* Zn$_{2}$HgS$_{2}$Se (Cm, no. 8): PBEsol+D3(BJ) unit cell volume 256.2 Å³, number of atoms in the cell 12
* PdAu$_{8}$ (I4/mmm, no. 139): MACE-MPA-0 (machine-learned potential) cell volume V (18 atoms) 319.1 Å³
* Li$_{2}$InSbSe$_{4}$ (I-4m2, no. 119): MACE-MPA-0 (machine-learned potential) unit cell volume (Z = 2) 363.4 Å³
* Hg (P6/mmm, no. 191): PET-OMat-S (machine-learned potential) volume of the unit cell 95.96 Å³, number of atoms in the cell 3, volume per atom 31.99 Å³
* Al4CO4 (Cmc21): HSE cell volume V (Z = 4) 446.0 Å³, volume per atom 12.39 Å³
* Mg2AgAlS4 (Ama2): r²SCAN unit cell volume 702.3 Å³, number of atoms in the cell 32
* Rh$_{3}$In (P6$_{3}$/mmc, no. 194): r²SCAN unit cell volume 120.8 Å³, number of formula units Z 2
* LuOBr (Pmmn, no. 59): r2SCAN+D3(BJ) volume of the unit cell 135.2 Å³, number of formula units Z 2
* TaAl (P-6m2, no. 187): GGA-PBEsol unit cell volume 33.65 Å³, number of formula units Z 1
* MnNi$_{3}$Sn$_{8}$ (P422, no. 89): GGA-PBEsol cell volume V (Z = 1) 223.5 Å³, volume per atom 18.62 Å³
* ordered PbS$_{0.25}$Se$_{0.25}$Te$_{0.5}$ (R-3m, no. 166): PET-MAD-S 1.6 (machine-learned potential) cell volume V (hexagonal axes, 24 atoms) 757.7 Å³
* WSbBr (P-6m2, no. 187): PBE+D3(BJ) unit cell volume (Z = 2) 128.3 Å³
* V$_{2}$RuNiSi$_{2}$ (R3m, no. 160): SCAN volume of the unit cell (hexagonal axes, Z = 3) 255.6 Å³
* Ca2ScSe3 (C2/m): HSE unit cell volume 284.4 Å³, number of atoms in the cell 12
* Ca$_{5}$Cd$_{4}$Sn (P4/mmm, no. 123): GGA-PBEsol unit-cell volume 267.8 Å³, number of formula units Z 1
* Ti$_{2}$Mn$_{6}$B$_{5}$ (R-3m, no. 166): GGA-PBE conventional cell volume (hexagonal axes) 393.5 Å³, number of atoms in the cell 39, volume per atom 10.09 Å³
* PdGeS3 (Pmma): r2SCAN+rVV10 unit cell volume (10 atoms) 213.4 Å³
* orthorhombic perovskite CdSnO$_{3}$: r²SCAN unit cell volume (20 atoms) 242.6 Å³
* BaSiN$_{2}$ (I-42d, no. 122): BLYP unit cell volume (Z = 4) 247.5 Å³
* Zn$_{2}$FeV$_{3}$O$_{11}$ (P-1, no. 2): HSE volume of the unit cell (34 atoms) 414.1 Å³
* Rb$_{2}$AuNbS$_{4}$ (P2$_{1}$/m, no. 11): r2SCAN+rVV10 unit cell volume (16 atoms) 463.0 Å³
* LaNi$_{4}$Si (Cmmm, no. 65): r²SCAN unit cell volume 169.6 Å³, number of formula units Z 2, volume per atom 14.13 Å³
* Y$_{6}$ZnSe$_{5}$ (C2/m, no. 12): r²SCAN unit cell volume (Z = 2) 583.4 Å³, volume per atom 24.31 Å³
* Sc$_{2}$CBr (R-3m, no. 166): r²SCAN cell volume V (hexagonal axes) 205.8 Å³, number of atoms in the cell 12, volume per atom 17.15 Å³
* tetragonal As$_{2}$O$_{5}$: r²SCAN unit cell volume 343.6 Å³, number of formula units Z 4
* PbTiO$_{2}$Te (P4/mmm, no. 123): DFT-LDA unit-cell volume (Z = 1) 88.22 Å³, volume per atom 17.64 Å³
* NaFeO$_{2}$ (C2/m, no. 12): GGA-PBEsol unit-cell volume 83.05 Å³, number of formula units Z 2, volume per atom 10.38 Å³
* NbTiW4CN5 (Pm, #6): MACE-MPA-0 (machine-learned potential) volume of the conventional unit cell (Z = 1) 120.8 Å³
* ordered YTa$_{0.5}$Nb$_{0.5}$O$_{4}$ (C2, no. 5): GGA-PBE unit-cell volume (24 atoms) 301.2 Å³
* Ca$_{2}$SiS$_{4}$ (Pnma, no. 62): r²SCAN unit cell volume 691.9 Å³, number of atoms in the cell 28
* Hf$_{2}$ZrO$_{6}$ (Immm, no. 71): SevenNet-0 (machine-learned potential) unit cell volume (18 atoms) 198.9 Å³, volume per atom 11.05 Å³
* PuB6O12 (R-3): r2SCAN+rVV10 cell volume (hexagonal axes) 619.6 Å³, number of formula units Z 3